Calculated properties

## glassy Si0.69Al0.13Mg0.1B0.08O1.61N0.12
r2SCAN+rVV10 results
remark: a learned potential made the glass
density (d): 2.436 g cm⁻³
Young's modulus of elasticity: 82.612 GPa
average cation coordination number: 4.005
average distance between bonded atoms: 1.686 Å
E_form: -2.804 eV atom⁻¹

## Cs3 F8 Ni1 Rb3 (R-3m)
r2SCAN+U results
number of electrons in occupied 5p states per Cs atom: 5.9
cesium 5p band centre (filled states only, valence band top at zero): -6.48 eV
number of electrons in occupied 4p states per Rb atom: 6.0
rubidium 4p band centre (filled states only, valence band top at zero): -8.72 eV
number of electrons in occupied 3d states per Ni atom: 8.1
nickel 3d band centre (filled states only, valence band top at zero): -1.42 eV

## IrCo2Pt (R-3m), (11-20) surface, 7.9 Å film
r²SCAN results
net spin moment: 1.28 μ_B/atom

## Mg3P2 (magnesium phosphide) (Ia-3), self-localized hole
r²SCAN results
remark: no self-trapped carrier was found
E_ST: 0.00 eV

## MgSe0.111S0.889 (F-43m), substitutionally disordered alloy
HSE results
calculated E_g^SOC: 4.28 eV
calculated band gap bowing parameter: 1.35 eV
bowing parameter with spin-orbit coupling: 1.58 eV

## Al1 Ba1 Mg1 (I4/mmm)
r²SCAN results
formation enthalpy: -0.16 eV atom⁻¹

## Co1 Pd1 Zr2 (C2/m)
r²SCAN results
Fermi-level density of states: 0.51 per eV per atom

## Al2 S2 Te1 (I4_1md), electrons in the conduction band
HSE06 with spin–orbit coupling results
S at carrier concentration 1e+18 cm⁻³ and T = 600 K: -624 uV/K
S at carrier concentration 1e+19 cm⁻³ and T = 600 K: -429 uV/K
S at carrier concentration 1e+20 cm⁻³ and T = 600 K: -256 uV/K
S at carrier concentration 1e+21 cm⁻³ and T = 600 K: -108 uV/K

## Ir4 La2 Mg1 Si3 (P-4m2)
r²SCAN results
mean net atomic charge of La from Bader analysis: 1.60 e
mean net atomic charge of Mg from Bader analysis: 1.56 e
mean net atomic charge of Ir from Bader analysis: -1.70 e
mean net atomic charge of Si from Bader analysis: 0.67 e

## Ca1 Ir1 La1 Sr2 (P4/mmm)
r²SCAN results
absorption cross section per unit volume of a small sphere in water from 400 to 700 nm: 31 μm²/μm³
absorption cross section per unit volume of a small sphere in water from 700 to 1350 nm: 6.7 μm²/μm³

## C17H12N2O3 (Cc)
r2SCAN+rVV10 shifted to the HSE06 gap results
static refractive index n(0): 1.92
high-frequency dielectric constant: 3.69
refractive index at a wavelength of 589 nm: 2.03
long-wavelength refractive-index anisotropy: 0.598
birefringence at 589 nm: 0.750
Abbe's number: 9.7

## C2H6NO4RbS2 (P2_1/c)
r2SCAN+rVV10 results
energy above hull (E_hull): 210 meV atom⁻¹
energy of cohesion: 4.02 eV atom⁻¹
theoretical density: 2.27 g cm⁻³

## Co3 F12 Rb2 Zn1 (P-1)
r2SCAN+U results
hole effective mass m_h* at 19° from [100]: 10 mₑ
hole effective mass at 13° from [101]: 20 mₑ

## In4 Nb1 (Im-3m)
r²SCAN results
remark: the magnetic order is undecided
net spin moment: 0.00 μ_B/atom

## Na5 Nb1 P4 Sr1 (Cmc2_1)
HSE results
calculated direct band gap: 2.18 eV
theoretical density: 2.52 g cm⁻³
energy above the convex hull of competing phases: -1 meV atom⁻¹

## As1 Ni1 Ta2 (P2_1/m)
r²SCAN results
theoretical density: 13.59 g cm⁻³
energy of cohesion: 6.28 eV atom⁻¹
electronic density of states at the Fermi level N(E_F): 0.47 per eV per atom

## YSc2InN4 (P4mm)
r²SCAN results
calculated electronic band gap: 0.80 eV

## As1 Pt1 (P-3m1)
r²SCAN results
mean net atomic charge of Pt from Bader analysis: -0.34 e
mean net atomic charge of As from Bader analysis: 0.34 e

## SrMo(BO3)2 (R-3)
r2SCAN+U results
Mo quadrupolar coupling magnitude: 9.12 MHz
highest-frequency Mo NQR line: 2.74 MHz
electric field gradient (EFG) V_zz at boron nuclei: 2.78 ×10²¹ V/m²
EFG asymmetry parameter η at the B site: 0.00
B quadrupolar coupling magnitude: 2.73 MHz
highest-frequency B NQR line: 1.36 MHz

## Ba3 F10 Th1 (Cmcm)
r²SCAN results
conduction-band effective mass: 2.30 mₑ

## Cd4SeS3 (Pmn21)
Boltzmann equation in r2SCAN results
Wigner coherence term as a fraction of the total lattice thermal conductivity at room temperature (r2SCAN, Boltzmann transport): 1.75 %
maximum-to-minimum directional phonon thermal conductivity ratio at room temperature from the r²SCAN functional: 1.17
lattice thermal conductivity along the least conductive direction at room temperature (r2SCAN): 7.63 W m⁻¹ K⁻¹
mean relative phonon linewidth at room temperature (r2SCAN): 1.6 %
r2SCAN BTE lattice thermal conductivity at room temperature, averaged over x, y and z: 8.19 W m⁻¹ K⁻¹

## Ag1 F5 Zr1 (Immm), electrons in the conduction band
HSE06 with spin–orbit coupling results
S at carrier concentration 1e+18 cm⁻³ and T = 900 K: -676 uV/K
S at carrier concentration 1e+19 cm⁻³ and T = 900 K: -480 uV/K
S at carrier concentration 1e+20 cm⁻³ and T = 900 K: -297 uV/K
S at carrier concentration 1e+21 cm⁻³ and T = 900 K: -179 uV/K

## Mo3 S4 Se2 Te2 W1 (P3m1)
r2SCAN+rVV10 results
Im ε_inter at ħω = 3 eV: 14
Im ε_inter at ħω = 5 eV: 13

## F2 I1 Sn1 Tl1 (P2_1/m)
r2SCAN+rVV10 results
number of electrons in occupied 6s states per Tl atom: 1.9
thallium 6s band centre (filled states only, valence band top at zero): -3.85 eV
number of electrons in occupied 6p states per Tl atom: 0.8
thallium 6p band centre (filled states only, valence band top at zero): -3.79 eV
number of electrons in occupied 5s states per Sn atom: 1.7
tin 5s band centre (filled states only, valence band top at zero): -4.32 eV